First-principles data

1. Hf4C2TeS in P-6m2: r²SCAN DOS at the Fermi level (SOC included) 0.17 per eV per atom
2. Cu2IrMg3Y3 in P-62m: r²SCAN DOS at the Fermi level (SOC included) 0.85 per eV per atom, cohesive energy per atom with spin-orbit coupling (SOC) 3.85 eV atom⁻¹
3. Cl2I3NNd4 in C2/m: r2SCAN+rVV10 DOS at the Fermi level (SOC included) 0.08 per eV per atom
4. CeFeS3Tl in Cmcm: r2SCAN+rVV10 DOS at the Fermi level (SOC included) 0.20 per eV per atom
5. In2IrPdSr in P4/nmm: r²SCAN DOS at the Fermi level (SOC included) 0.51 per eV per atom
6. K3PbCe3S8 in R-3m: r2SCAN+rVV10 DOS at the Fermi level (SOC included) 0.97 per eV per atom
7. Mo2NbW in P4/mmm: r²SCAN DOS at the Fermi level (SOC included) 0.41 per eV per atom
8. MnRh9Ta2 in P4/mmm: r²SCAN DOS at the Fermi level (SOC included) 0.70 per eV per atom, cohesive energy per atom with spin-orbit coupling (SOC) 5.97 eV atom⁻¹